{"formula": "monoclinic SrCrO4", "xc": "r2SCAN meta-GGA", "Cv(50 K) [J/(mol K)]": 27.6, "Cv(100 K) [J/(mol K)]": 59.4, "Cv(200 K) [J/(mol K)]": 92.4, "Cv(298 K) [J/(mol K)]": 110.4, "Cv(600 K) [J/(mol K)]": 135.0, "Cv(1000 K) [J/(mol K)]": 144.0}
{"formula": "trigonal SrCrAsO6", "sg": "P312", "xc": "r2SCAN+U", "Cv(50 K) [J/(mol K)]": 26.1, "Cv(100 K) [J/(mol K)]": 63.9, "Cv(200 K) [J/(mol K)]": 124.2, "Cv(298 K) [J/(mol K)]": 162.0, "Cv(600 K) [J/(mol K)]": 204.3, "Cv(1000 K) [J/(mol K)]": 216.9}
{"formula": "rhombohedral FrGeCl3", "sg": "R3m", "xc": "r2SCAN+rVV10", "Cv(50 K) [J/(mol K)]": 67.0, "Cv(100 K) [J/(mol K)]": 97.5, "Cv(200 K) [J/(mol K)]": 115.5, "Cv(298 K) [J/(mol K)]": 120.5, "Cv(600 K) [J/(mol K)]": 123.5, "Cv(1000 K) [J/(mol K)]": 124.5}
{"formula": "cubic Zr3Zn3C", "sg": "Fd-3m", "xc": "r2SCAN meta-GGA", "Cv(50 K) [J/(mol K)]": 39.9, "Cv(100 K) [J/(mol K)]": 100.8, "Cv(200 K) [J/(mol K)]": 142.8, "Cv(298 K) [J/(mol K)]": 157.5, "Cv(600 K) [J/(mol K)]": 170.1, "Cv(1000 K) [J/(mol K)]": 172.9}
{"formula": "monoclinic Ca2ZnSbAs", "sg": "P21/m", "xc": "r2SCAN+rVV10", "Cv(50 K) [J/(mol K)]": 47.0, "Cv(100 K) [J/(mol K)]": 88.0, "Cv(200 K) [J/(mol K)]": 113.0, "Cv(298 K) [J/(mol K)]": 119.0, "Cv(600 K) [J/(mol K)]": 123.5, "Cv(1000 K) [J/(mol K)]": 124.0}
{"formula": "rhombohedral TlSbTeSe", "sg": "R3m", "xc": "r2SCAN+rVV10", "Cv(50 K) [J/(mol K)]": 65.6, "Cv(100 K) [J/(mol K)]": 88.4, "Cv(200 K) [J/(mol K)]": 96.8, "Cv(298 K) [J/(mol K)]": 98.4, "Cv(600 K) [J/(mol K)]": 99.6, "Cv(1000 K) [J/(mol K)]": 99.6}
{"formula": "monoclinic Ni(BF4)F", "sg": "C2/c", "xc": "r2SCAN+U", "Cv(50 K) [J/(mol K)]": 28.7, "Cv(100 K) [J/(mol K)]": 61.6, "Cv(200 K) [J/(mol K)]": 102.2, "Cv(298 K) [J/(mol K)]": 124.6, "Cv(600 K) [J/(mol K)]": 155.4, "Cv(1000 K) [J/(mol K)]": 166.6}
{"formula": "rhombohedral Zn3GaRhO6", "sg": "R3m", "xc": "r2SCAN meta-GGA", "Cv(50 K) [J/(mol K)]": 30, "Cv(100 K) [J/(mol K)]": 82, "Cv(200 K) [J/(mol K)]": 164, "Cv(298 K) [J/(mol K)]": 209, "Cv(600 K) [J/(mol K)]": 254, "Cv(1000 K) [J/(mol K)]": 267}